DFT results

crystal  space group  system  functional  remark  result
TiHf7C2N2  Pmm2, no. 25  -  MACE-MPA-0 (machine-learned potential)  -  energy of formation -0.97 eV per atom
GaYLa2C  P4/mmm, no. 123  -  r2SCAN  -  mean interband ε2 from 800 to 2500 nm 24
BaYBS4  P21/m  -  r2SCAN  has imaginary modes; without LO-TO splitting  top optical phonon 641 cm⁻¹
GaPd6Ba2B  R-3m, no. 166  -  r2SCAN  -  mean interband ε2 from 800 to 2500 nm 25
CaLa5Te6  C2/m  -  r²SCAN+rVV10  metallic, and in good metals electrons carry most of the heat  bulk over shear modulus 2.19; longitudinal sound speed 3.84 km/s; transverse sound speed 2.05 km/s; mean sound speed 2.29 km/s; Debye temperature 211 K; minimum lattice thermal conductivity 0.43 W/(m K)
NpCa2KBr8  P2/m, no. 10  -  r²SCAN+rVV10  -  energy of formation -2.08 eV per atom
Au4CuCa2Si3  P-4m2, no. 115  -  r2SCAN  -  plasma frequency 4.91 eV; rms Fermi velocity 7.50 ×10⁵ m/s; resistivity times mean free path 15.8 ×10⁻¹⁶ Ω m²; lowest plasma frequency 3.87 eV; highest plasma frequency 5.36 eV; resistivity times mean free path along best axis 13.3 ×10⁻¹⁶ Ω m²
Ba3W2O9  R-3c  Gd substituting for Ba, 1 in 6  PBEsol  -  substitution energy 1.22 eV